Simulation summary

RbFeRuCl6 (C2, #5); r2SCAN+U+rVV10 shifted to the HSE06 gap; calculated absorption threshold measured from the band-gap energy 0.14 eV; photon energy at which the direct absorption coefficient reaches 10 μm⁻¹ 3.26 eV; absorption coefficient at 589 nm from direct transitions 0.00 per μm; ideal solar cell efficiency for a 0.5 μm thick absorber with direct absorption only 12.0 %
Pd(110)/monolayer BiOI junction; r2SCAN+rVV10 with HSE06 band edges (remark: this method failed a lab check: a barrier's change between two contacts, against spectra); Schottky barrier Φ_p 2.246 eV
RbPbIO6 (P6322, #182), (10-10) facet, Pb (out of PbI) termination above 2 O, 2 O, I (out of PbI) and 2 O, from the bulk band edges; HSE06; CBM depth below vacuum 4.0 eV
calcite-type scandium borate (R-3c, #167), interstitial scandium (Sc_{i}); r2SCAN with HSE06 band edges; (3+/2+) thermodynamic transition level above the valence band edge 4.34 eV; (3+/2+) thermodynamic transition level below the conduction band edge 1.96 eV; (0/-) thermodynamic transition level above the valence band edge 5.57 eV; (0/-) thermodynamic transition level below the conduction band edge 0.73 eV